First-principles data

* Y2TeSe2 (Immm): HSE06+D3 computed direct band gap 2.45 eV, computed band gap with SOC 1.76 eV, mass per unit volume 5.10 g/cm3, E_hull (compound itself excluded from the hull) 80 meV atom⁻¹
* CaMgRhIn3 (Pmma): DFT-r2SCAN (remark: metallic, and in good metals electrons carry most of the heat) Pugh ratio (K/G) 1.88, longitudinal wave velocity 4.10 km/s, shear-wave speed cs 2.29 km/s, mean sound speed 2.55 km/s, θ_Debye 270 K, amorphous limit of the lattice thermal conductivity 0.61 W/m-K